SevenNet-l3i5 (machine-learned potential) predicts that NbMo3 in P2/m has a cell volume V of 65.70 Å³ and a number of formula units Z of 1.
r2SCAN meta-GGA predicts that SrAl2O(BO3)2 in P21/m has a unit-cell volume (Z = 2) of 288.0 Å³.
r2SCAN meta-GGA gives cubic pyrochlore Sc2Ge2O7 a conventional cell volume (88 atoms) of 888.8 Å³ and a volume per atom of 10.10 Å³.
r²SCAN+rVV10 predicts that BiGaTe in Pnma has a unit cell volume of 374.6 Å³ and a number of atoms in the cell of 12.
r²SCAN+U gives Ni3TiSb2(PO4)6 in R3 a cell volume (hexagonal axes, Z = 3) of 1350 Å³.
r²SCAN+rVV10 predicts that BaSrNCl in R3m has a volume of the unit cell (hexagonal axes) of 298.0 Å³ and a number of atoms in the cell of 12.
revPBE+D3(BJ) predicts that In2AlP2Sb in P3m1 has a conventional cell volume of 155.8 Å³ and a number of atoms in the cell of 6.
r2SCAN meta-GGA gives CsRbZn8Sb2Te6O32 in P-1 a volume of the conventional unit cell of 675.5 Å³ and a number of formula units Z of 1.
PET-MAD-S 1.6 (machine-learned potential) gives MgHf2B6 in P6/mmm a conventional cell volume of 87.59 Å³ and a number of atoms in the cell of 9.
r²SCAN+rVV10 predicts that CaGeSe2 in R-3m has a unit cell volume (hexagonal axes, Z = 3) of 291.0 Å³ and a volume per atom of 24.25 Å³.
MACE-MPA-0 (machine-learned potential) gives Al4Ir3RhCo2 in Amm2 a conventional cell volume (20 atoms) of 259.5 Å³ and a volume per atom of 12.97 Å³.
r2SCAN meta-GGA predicts that CaWO4 in P2/c has a unit-cell volume of 154.3 Å³ and a number of formula units Z of 2.
r²SCAN+rVV10 predicts that C14H24N2O16S2 in P-1 has a conventional cell volume of 519.1 Å³ and a number of formula units Z of 1.
SevenNet-l3i5 (machine-learned potential) gives Sc6Co3RuNi2 in I4mm a volume of the unit cell (24 atoms) of 377.5 Å³.
GGA-PBEsol predicts that PtSe2 in Fd-3m has a conventional cell volume of 1131 Å³ and a number of atoms in the cell of 48.
SevenNet-0 (machine-learned potential) predicts that CdZnSeTe in P3m1 has a volume of the conventional unit cell of 118.9 Å³ and a number of formula units Z of 1.
SevenNet-l3i5 (machine-learned potential) gives SrBi2TiO6 in R32 a cell volume (hexagonal axes) of 496.2 Å³ and a number of formula units Z of 3.
r²SCAN+rVV10 gives Ba4CuN3 in P21/c a unit cell volume (16 atoms) of 391.8 Å³.
GGA-PBEsol predicts that Zr2Si in I4/mcm has a unit cell volume (12 atoms) of 226.2 Å³.
PET-MAD-S 1.6 (machine-learned potential) gives Rb4PF in P-6m2 a cell volume V (6 atoms) of 199.9 Å³.
optB88-vdW gives TiMoS4 in Pm a cell volume V of 112.1 Å³, a number of formula units Z of 1 and a volume per atom of 18.68 Å³.
DFT-LDA gives TiSiO4 in Cmmm a cell volume V (12 atoms) of 107.1 Å³.
rVV10 gives orthorhombic perovskite TbScO3 a unit cell volume (20 atoms) of 253.6 Å³.
r2SCAN meta-GGA predicts that TiVCSi in Pmm2 has a cell volume of 101.2 Å³ and a number of formula units Z of 2.